Simulation summary

Crystal  Space group  Functional  Result
TaNbAu2  Cmm2  r²SCAN  electric field gradient Vzz at Ta -5.51 ×10²¹ V/m²; Ta quadrupolar coupling constant CQ (absolute value) 422 MHz; highest nuclear quadrupole resonance frequency of tantalum 88.5 MHz; electric field gradient Vzz at Nb 2.77 ×10²¹ V/m²
Mg4ZrAu5  P4/mmm  r²SCAN  electric field gradient Vzz at Zr 1.48 ×10²¹ V/m²; asymmetry parameter of the electric field gradient at Zr 0.00; Zr quadrupolar coupling constant CQ (absolute value) 6.29 MHz; highest nuclear quadrupole resonance frequency of zirconium 1.89 MHz
Ti2Mn2Fe2GeSi  P-4m2  r²SCAN  electric field gradient Vzz at Ge 0.20 ×10²¹ V/m²; asymmetry parameter of the electric field gradient at Ge 0.00; Ge quadrupolar coupling constant CQ (absolute value) 0.956 MHz; highest nuclear quadrupole resonance frequency of germanium 0.159 MHz; electric field gradient Vzz at Si 0.15 ×10²¹ V/m²; asymmetry parameter of the electric field gradient at Si 0.00
ZrTi5N4  C2/m  r²SCAN  electric field gradient Vzz at Zr -5.28 ×10²¹ V/m²; asymmetry parameter of the electric field gradient at Zr 0.41; Zr quadrupolar coupling constant CQ (absolute value) 22.5 MHz; highest nuclear quadrupole resonance frequency of zirconium 6.54 MHz